Computed values

Crystal & Space group & Theory & Result \\
\hline
Pr3PdNi4Si & Imma & PBE & conventional cell volume 667.4 Å³; number of atoms in the cell 36 \\
Ca2Ni4SnAs3 & P-4m2 & r2SCAN & volume of the conventional unit cell 169.2 Å³; number of formula units Z 1 \\
tetragonal SnS$_{2}$ & P4$_{2}$/nmc & HSE06+D3(BJ) & unit cell volume (Z = 2) 148.7 Å³; volume per atom 24.79 Å³ \\
tetragonal La$_{2}$ZnAs$_{4}$ & P$\bar{4}$m2 & PBEsol & conventional cell volume 161.6 Å³; number of atoms in the cell 7 \\